With r2SCAN, we obtain for Ga₂NV₆ (I4/mmm) a mean Bader charge on vanadium atoms of 0.62 e, a mean Bader charge on gallium atoms of -0.94 e and a mean Bader charge on nitrogen atoms of -1.81 e. Calculations on NbRu2Li (Fm-3m) with HSE06 yield a density of states within about 0.2 eV of the Fermi energy of 0.530 states/eV per atom and an average v_F of 5.548 10⁵ m/s. With r²SCAN+rVV10 shifted to the HSE06 gap, we obtain for C₂H₆N₂O (P2₁2₁2₁) a n (E ∥ a, λ = 589 nm) of 1.62, a refractive index along the b axis at 589 nm of 1.68 and a RI at 589 nm (along c) of 1.66. With BLYP, we obtain for a (11-20) slab of CaHg₂ (P6/mmm) (4.9 Å film) (remark: doubtful) a density of states within about 0.2 eV of the Fermi energy of 0.577 states/eV per atom.